Within dielectric-dependent PBE0, amorphous PrScO3 on GaN (remark: a learned potential made the glass; 4f levels left out) is found to have a calculated band gap of the dielectric of 5.340 eV.